DFT results

fluorite-type HgF₂ by r²SCAN → unit cell volume 172.1 Å³, number of atoms in the cell 12
NbMoN₂ (niobium molybdenum nitride) (#194) by rSCAN → cell volume 83.64 Å³, number of atoms in the cell 8, volume per atom 10.46 Å³
intermetallic PbIn (#119) by GGA-PBE → cell volume V (4 atoms) 123.4 Å³
intermetallic Mn₃Ni₃Sn₂ (#160) by r²SCAN → unit cell volume (hexagonal axes) 341.3 Å³, number of formula units Z 3